Computed values

Compound & Space group & System & Theory & Remark & Result \\
\hline
wurtsalt ZnZrN$_{2}$ & P3m1, no. 156 & cobalt incorporated on the zirconium sublattice & r2SCAN with HSE06 band edges & - & zero-phonon line energy E$_{ZPL}$ for capture of an electron by the defect with charge -1 1.90 eV; relaxation energy E$_{rel}$ (electron capture, initial charge -1) 0.51 eV; mean phonon energy ħω for electron capture at q = -1 63 meV; Huang–Rhys factor (lower bound) for electron capture in the -1 charge state 8.1; free-to-bound emission peak (radiative electron capture, initial q = -1) 1.38 eV \\
NbV2Al & Fm-3m & - & DFT-r2SCAN & - & average Bader volume per Nb atom 18.7 Å³; average Bader volume per V atom 14.0 Å³; average Bader volume per Al atom 15.3 Å³ \\
AgCdInS$_{3}$ & Cm, no. 8 & - & r2SCAN+rVV10 & - & single-crystal elastic constant C44 17.7 GPa; single-crystal elastic constant C55 15.2 GPa; single-crystal elastic constant C66 9.3 GPa; single-crystal elastic constant C15 -2.3 GPa; single-crystal elastic constant C25 -5.4 GPa; single-crystal elastic constant C35 7.0 GPa \\
strontium dialuminate & C2/c, no. 15 & silver incorporated on the strontium sublattice, 1/4 substitution & WC & - & total magnetic moment per cell 1 μ_B; largest single-site spin moment (m$_{max}$) 0.412 μ_B \\
Ag$_{2}$HgGeSe$_{2}$Te$_{2}$ & Fmm2, no. 42 & +1.5% uniaxial strain parallel to [100] & SG4 & - & E$_{strain}$ 0.570 meV atom⁻¹; σ (uniaxial, tension positive) 0.440 GPa \\
Ag$_{2}$BiScSe$_{4}$ & P2/m, no. 10 & holes & r2SCAN+SOC & The undoped crystal's own electrons and holes change the coefficient by 10 μV/K or more up to 10¹⁸ per cm³ at 600 K and up to 10¹⁹ at 900 K, and the second set's often at heavier doping and lower temperature too. Those values hang on the gap, and on giving electrons and holes the same relaxation time. r2SCAN usually makes a gap too narrow. HSE06 gives these bands a gap of 0.70 eV & peak τ-scaled power factor σS²/τ at room temperature 22 ×10¹⁰ W/(m K² s); peak τ-scaled power factor σS²/τ at 600 K 51 ×10¹⁰ W/(m K² s); peak τ-scaled power factor σS²/τ at 900 K 75 ×10¹⁰ W/(m K² s) \\
Tl$_{2}$PbCr$_{2}$O$_{8}$ & R-3m, no. 166 & - & DFT-HSE06 & - & calculated lowest direct bandgap 3.32 eV; calculated band gap with SOC 2.91 eV; calculated direct gap E$_{g}$,dir with spin-orbit coupling included 3.10 eV \\
A15 Ti$_{3}$Ir & - & - & r2SCAN+D3(BJ)-ATM & - & N(E) within ~0.2 eV of E$_{F}$ 1.238 states/eV per atom \\
ScMn6GaSn5 & P-6m2 & - & DFT-r2SCAN & - & zz component of the Sc electric-field-gradient tensor in its principal axis system -0.88 ×10²¹ V/m²; η of the EFG at Sc 0.43; magnitude of C$_{Q}$(Sc) 4.66 MHz; highest ν$_{NQR}$(Sc) 0.980 MHz; zz component of the Mn electric-field-gradient tensor in its principal axis system -4.74 ×10²¹ V/m²; η of the EFG at Mn 0.61 \\
hematite (ferric oxide) & - & iron vacancy migration, ion charge: 3, path: the easiest & r2SCAN+U on a learned potential's paths & - & migration energy barrier 1.54 eV \\
Re(0001)/CaZrO$_{3}$(001) & - & - & r2SCAN+rVV10 with HSE06 band edges & - & Schottky barrier height for electrons 1.62 eV \\
crystalline Cr$_{3}$Hf gate electrode on a-Al$_{2}$O$_{3}$ & - & - & r2SCAN with HSE06 band edges & a learned potential made the glass; doubtful & Schottky barrier height for holes 4.761 eV \\